## ZnSiSb<sub>2</sub> (I-42d), (101)-oriented surface
r²SCAN+rVV10 results
remark: may be polar
surface energy: 0.8 J/m2

## Hf<sub>6</sub>CrIn<sub>2</sub> (P-62m)
r²SCAN results
nearest neighbours (Hf–Cr): 2.67 Å
nearest neighbours (Hf–In): 3.06 Å

## TiNbP2 (P-3m1)
r²SCAN results
wavelength (dip in reflectance): 470 nm
reflectance (dip in reflectance): 46 %

## ordered Mg<sub>0.8</sub>Zn<sub>0.2</sub>Se (R-3m)
LAK results
computed smallest direct gap: 2.145 eV

## ordered KHf<sub>0.25</sub>Ti<sub>0.75</sub>Te<sub>2</sub> (R-3m), double counting: fixed, bands: pbesol, kelvin: 600
PBEsol+DMFT at 600 K with a fixed double counting results
magnetic ions' share of the states at the poorer edge of the gap by DMFT, taken as 0 if there is no gap or a wide band sets it: 0.00 %

## ZnIn3 (R-3m)
r²SCAN results
volume: 24 Å³/atom

## sphalerite-type CdTe, As<sub>Te</sub>–P<sub>Te</sub>
HSE results
binding energy (positive if they attract) (Fermi level at mid-gap): -0.31 eV
binding energy (positive if they attract) (Fermi level at the conduction band's bottom): -0.31 eV
binding energy (positive if they attract) (between neutral defects): 0.57 eV

## Ag3Mg2SbO6 (P3112)
r²SCAN results
remark: signs depend on the cell's orientation
piezoelectric strain coefficient (d14): 0.0 pC/N
piezoelectric strain coefficient (d22): 0.0 pC/N

## CsBr<sub>2</sub>F (P4/mmm)
r²SCAN+rVV10 and r²SCAN results
total infrared intensity: 1402 km/mol
highest polar longitudinal frequency: 298 cm-1

## Sc<sub>5</sub>Ru<sub>6</sub>Al (Immm)
r²SCAN results
states at the Fermi level per eV per atom of its element (Sc 3d): 0.31
states at the Fermi level per eV per atom of its element (Ru 4d): 1.03
states at the Fermi level per eV per atom of its element (Al 3p): 0.28

## MoReSe<sub>4</sub>, isolated sheet, uniaxial Δa/a<sub>0</sub> = +1% at fixed transverse dimensions, with a the shortest lattice vector
r²SCAN+SOC results
work function: 4.4 eV

## Mn<sub>3</sub>Fe<sub>4</sub>Co (C2/m), Va<sub>Mn</sub><sup>0</sup> (next to 4 Fe and 4 Mn), simulation box of 32 atoms
r²SCAN results
remark: doubtful: the cell may not be fully relaxed
mean outward shift of the defect site's first shell of neighbours: -0.169 Å
largest shift of a host atom: 0.263 Å

## Sr<sub>2</sub>BiIn<sub>3</sub>O<sub>8</sub> (R3m)
HSE results
computed least direct gap: 3.52 eV
computed band gap with spin-orbit coupling: 3.24 eV
computed least direct gap with spin-orbit coupling: 3.24 eV

## α-quartz SiO<sub>2</sub>, C<sub>Si</sub>–K<sub>i</sub>
HSE results
remark: the host may rearrange around C_Si–K_i(-1); some electrons of C_Si(-2) may be the host's own; the host may rearrange around C_Si(-2); the host may rearrange around K_i(-1)
binding energy (positive if they attract) (Fermi level at the conduction band's bottom): 1.87 eV

## Zn<sub>2</sub>In<sub>2</sub>S<sub>2</sub>Se<sub>3</sub> (P-3m1)
r²SCAN+D3(BJ) results
remark: without LO-TO splitting
top optical phonon: 381 cm-1

## Cs3TeO4Cl (P-43m)
r²SCAN+rVV10 results
energy above hull: 78 meV/atom
cohesive energy: 3.62 eV/atom
density: 3.93 g/cm³
formation energy with spin-orbit coupling: -1.667 eV/atom